First-principles data

formula, space group, method, lowest zone-center optical phonon frequency (negative if imaginary) [cm⁻¹]
ScNi4Ga, Cmmm, HSE03, 79.85